Simulation summary

MgWPd$_{6}$ (P4/mmm) by HSE06 => lowest zone-center optical phonon frequency (negative if imaginary) 99.62 cm^-1
GeSi$_{5}$N$_{8}$ (I$\bar{4}$) by PBEsol => lowest zone-center optical phonon frequency (negative if imaginary) 217.4 cm^-1, average electronic part of the relative permittivity 4.881, n$_{avg}$ (long-wavelength limit, mean over directions) 2.209, double refraction (n$_{e}$ − n$_{o}$) 0.000
BaMn2Bi2 (I4/mmm), at 2 GPa by MACE-MPA-0 (machine-learned potential) => lowest zone-center optical phonon frequency (negative if imaginary) 48.33 cm^-1
Ga$_{7}$N$_{2}$P$_{5}$ (R3m) by r2SCAN => lowest zone-center optical phonon frequency (negative if imaginary) 48.16 cm^-1
BaPtSO$_{6}$ (P312) by r2SCAN+D3(BJ) => lowest zone-center optical phonon frequency (negative if imaginary) 94.09 cm^-1, average electronic part of the relative permittivity 4.295, n$_{avg}$ (long-wavelength limit, mean over directions) 2.072, double refraction (n$_{e}$ − n$_{o}$) -0.404
Be2Si2P3As (C2) by PBEsol => lowest zone-center optical phonon frequency (negative if imaginary) 152.1 cm^-1
PbSi$_{7}$C$_{2}$Ge$_{6}$ (Imm2) by MACE-MPA-0 (machine-learned potential) => lowest zone-center optical phonon frequency (negative if imaginary) 36.06 cm^-1
InGa4PAs4 (R3m), +1.5% biaxial strain in the (0001) plane, other dimensions held by r2SCAN => lowest zone-center optical phonon frequency (negative if imaginary) 40.55 cm^-1
Ga$_{4}$AsPSb$_{2}$ (I$\bar{4}$), ε = +1.5% along [100], all other strain components zero by PBEsol => lowest zone-center optical phonon frequency (negative if imaginary) 64.24 cm^-1
CuBiSe$_{2}$ (R3m) by PET-OMat-S (machine-learned potential) => lowest zone-center optical phonon frequency (negative if imaginary) 43.46 cm^-1
Ti$_{3}$Si$_{4}$C$_{7}$ (R3m) by SevenNet-0 (machine-learned potential) => lowest zone-center optical phonon frequency (negative if imaginary) 45.21 cm^-1
MnBeSeTe (P3m1) by MACE-MPA-0 (machine-learned potential) => lowest zone-center optical phonon frequency (negative if imaginary) 21.33 cm^-1